Calculated properties

When HB3O5 (space group Cc) is calculated with a learned potential, on a structure that the potential relaxed and DFT didn't, the volume of the MLFF-optimized structure without DFT optimization is 6.99 Å3/atom, the energy of formation ΔEf from a machine-learned interatomic potential at the geometry optimized with that potential rather than DFT is -2.392 eV atom⁻¹ and the MLIP energy above competing phases (MLIP-relaxed structure, no DFT relaxation) is 44 meV atom⁻¹.

We ran a learned potential, on a structure that the potential relaxed and DFT didn't on AuHg2 (space group Cmcm, no. 63) and found that its volume of the MLFF-optimized structure without DFT optimization is 19.82 Å3/atom, its energy of formation ΔEf from a machine-learned interatomic potential at the geometry optimized with that potential rather than DFT is 0.026 eV atom⁻¹ and its MLIP energy above competing phases (MLIP-relaxed structure, no DFT relaxation) is 42 meV atom⁻¹.

We ran a learned potential, on a structure that the potential relaxed and DFT didn't on CF8Fe8O10 (space group P4/m, no. 83) and found that its volume of the MLFF-optimized structure without DFT optimization is 11.76 Å3/atom, its energy of formation ΔEf from a machine-learned interatomic potential at the geometry optimized with that potential rather than DFT is -2.025 eV atom⁻¹ and its MLIP energy above competing phases (MLIP-relaxed structure, no DFT relaxation) is 38 meV atom⁻¹.